DFT results

crystal  symmetry  functional  result
Cu2YbCa2O4Br2  I4/mmm  r2SCAN+U+rVV10  states at the Fermi level per eV per atom of its element (Ca 3d) 0.012; states at the Fermi level per eV per atom of its element (Yb 5d) 0.005; states at the Fermi level per eV per atom of its element (Yb 4f) 4.89; states at the Fermi level per eV per atom of its element (Cu 3d) 0.21; states at the Fermi level per eV per atom of its element (O 2p) 0.10; states at the Fermi level per eV per atom of its element (Br 4p) 0.004
Rh5Ga2As  Pbam  DFT (r2SCAN)  states at the Fermi level per eV per atom of its element (Rh 4d) 0.97; states at the Fermi level per eV per atom of its element (Ga 4s) 0.020; states at the Fermi level per eV per atom of its element (Ga 4p) 0.069; states at the Fermi level per eV per atom of its element (As 4s) 0.027; states at the Fermi level per eV per atom of its element (As 4p) 0.15
Sc3Pd4In2  P-3m1  DFT (r2SCAN)  states at the Fermi level per eV per atom of its element (Sc 3d) 0.86; states at the Fermi level per eV per atom of its element (Pd 4d) 0.27; states at the Fermi level per eV per atom of its element (In 5s) 0.032; states at the Fermi level per eV per atom of its element (In 5p) 0.63
AuAgSc3  Cmcm  DFT (r2SCAN)  states at the Fermi level per eV per atom of its element (Sc 3d) 0.82; states at the Fermi level per eV per atom of its element (Ag 4d) 0.073; states at the Fermi level per eV per atom of its element (Au 5d) 0.083
Zr4C3Sb  P63/mmc  DFT (r2SCAN)  states at the Fermi level per eV per atom of its element (Zr 4d) 0.28; states at the Fermi level per eV per atom of its element (C 2p) 0.071; states at the Fermi level per eV per atom of its element (Sb 5s) 0.015; states at the Fermi level per eV per atom of its element (Sb 5p) 0.47
Zr2Ni3Ga  P63/mmc  DFT (r2SCAN)  states at the Fermi level per eV per atom of its element (Zr 4d) 1.01; states at the Fermi level per eV per atom of its element (Ni 3d) 0.57; states at the Fermi level per eV per atom of its element (Ga 4s) 0.033; states at the Fermi level per eV per atom of its element (Ga 4p) 0.22
Ga6PuPa  P-6m2  DFT (r2SCAN)  states at the Fermi level per eV per atom of its element (Pa 6d) 0.29; states at the Fermi level per eV per atom of its element (Pa 5f) 1.29; states at the Fermi level per eV per atom of its element (Pu 6d) 0.31; states at the Fermi level per eV per atom of its element (Pu 5f) 1.38; states at the Fermi level per eV per atom of its element (Ga 4s) 0.020; states at the Fermi level per eV per atom of its element (Ga 4p) 0.17
AuCu3-type UGe3  -  DFT (r2SCAN)  states at the Fermi level per eV per atom of its element (U 6d) 0.25; states at the Fermi level per eV per atom of its element (U 5f) 1.87; states at the Fermi level per eV per atom of its element (Ge 4s) 0.046; states at the Fermi level per eV per atom of its element (Ge 4p) 0.24
CuMn5Te8  F-43m  r2SCAN+rVV10  states at the Fermi level per eV per atom of its element (Cu 3d) 0.14; states at the Fermi level per eV per atom of its element (Mn 3d) 0.17; states at the Fermi level per eV per atom of its element (Te 5s) 0.010; states at the Fermi level per eV per atom of its element (Te 5p) 0.46
SnIn2Se4  C2/m  r2SCAN+rVV10  states at the Fermi level per eV per atom of its element (In 5s) 0.034; states at the Fermi level per eV per atom of its element (In 5p) 0.003; states at the Fermi level per eV per atom of its element (Sn 5s) 0.020; states at the Fermi level per eV per atom of its element (Sn 5p) 0.043; states at the Fermi level per eV per atom of its element (Se 4p) 0.028
CuCo3Hf4  Pmm2  DFT (r2SCAN)  states at the Fermi level per eV per atom of its element (Hf 5d) 0.79; states at the Fermi level per eV per atom of its element (Co 3d) 0.40; states at the Fermi level per eV per atom of its element (Cu 3d) 0.075
Ga3Cu2La2  C2/m  DFT (r2SCAN)  states at the Fermi level per eV per atom of its element (La 5d) 0.82; states at the Fermi level per eV per atom of its element (La 4f) 0.098; states at the Fermi level per eV per atom of its element (Cu 3d) 0.12; states at the Fermi level per eV per atom of its element (Ga 4s) 0.033; states at the Fermi level per eV per atom of its element (Ga 4p) 0.48
Sn3InNi4Sr2  P-4m2  DFT (r2SCAN)  states at the Fermi level per eV per atom of its element (Sr 4d) 0.51; states at the Fermi level per eV per atom of its element (Ni 3d) 0.66; states at the Fermi level per eV per atom of its element (In 5s) 0.046; states at the Fermi level per eV per atom of its element (In 5p) 0.51; states at the Fermi level per eV per atom of its element (Sn 5s) 0.048; states at the Fermi level per eV per atom of its element (Sn 5p) 0.53
Mo6BaSe6  P-6  DFT (r2SCAN)  states at the Fermi level per eV per atom of its element (Ba 5d) 0.032; states at the Fermi level per eV per atom of its element (Mo 4d) 0.066; states at the Fermi level per eV per atom of its element (Se 4p) 0.011
Sn2Co  Cmce  DFT (r2SCAN)  states at the Fermi level per eV per atom of its element (Co 3d) 0.66; states at the Fermi level per eV per atom of its element (Sn 5s) 0.038; states at the Fermi level per eV per atom of its element (Sn 5p) 0.12
Zr2Ru3Si4  C2/c  DFT (r2SCAN)  states at the Fermi level per eV per atom of its element (Zr 4d) 0.50; states at the Fermi level per eV per atom of its element (Ru 4d) 0.43; states at the Fermi level per eV per atom of its element (Si 3p) 0.086
Ta7P16O56  P-1  DFT (r2SCAN)  states at the Fermi level per eV per atom of its element (Ta 5d) 0.76; states at the Fermi level per eV per atom of its element (P 3p) 0.022; states at the Fermi level per eV per atom of its element (O 2p) 0.021
Zn4ZrSc  F-43m  DFT (r2SCAN)  states at the Fermi level per eV per atom of its element (Sc 3d) 1.06; states at the Fermi level per eV per atom of its element (Zr 4d) 1.43; states at the Fermi level per eV per atom of its element (Zn 3d) 0.013
Ir4Co2Fe3  C2/m  DFT (r2SCAN)  states at the Fermi level per eV per atom of its element (Fe 3d) 0.55; states at the Fermi level per eV per atom of its element (Co 3d) 0.74; states at the Fermi level per eV per atom of its element (Ir 5d) 0.56
LaLuO2  R-3m  DFT (r2SCAN)  states at the Fermi level per eV per atom of its element (La 5d) 0.38; states at the Fermi level per eV per atom of its element (La 4f) 0.11; states at the Fermi level per eV per atom of its element (Lu 5d) 0.084; states at the Fermi level per eV per atom of its element (Lu 4f) 0.001; states at the Fermi level per eV per atom of its element (O 2p) 0.015
RhP  Pnma  DFT (r2SCAN)  states at the Fermi level per eV per atom of its element (Rh 4d) 0.51; states at the Fermi level per eV per atom of its element (P 3p) 0.21
AgY5Te4  I4/m  r2SCAN+rVV10  states at the Fermi level per eV per atom of its element (Ag 4d) 0.038; states at the Fermi level per eV per atom of its element (Y 4d) 0.49; states at the Fermi level per eV per atom of its element (Te 5s) 0.005; states at the Fermi level per eV per atom of its element (Te 5p) 0.051
IrMnTiHf  F-43m  DFT (r2SCAN)  states at the Fermi level per eV per atom of its element (Hf 5d) 0.13; states at the Fermi level per eV per atom of its element (Ti 3d) 0.17; states at the Fermi level per eV per atom of its element (Mn 3d) 0.16; states at the Fermi level per eV per atom of its element (Ir 5d) 0.046
Ga4CaSr  Immm  DFT (r2SCAN)  states at the Fermi level per eV per atom of its element (Sr 4d) 0.40; states at the Fermi level per eV per atom of its element (Ca 3d) 0.35; states at the Fermi level per eV per atom of its element (Ga 4s) 0.006; states at the Fermi level per eV per atom of its element (Ga 4p) 0.38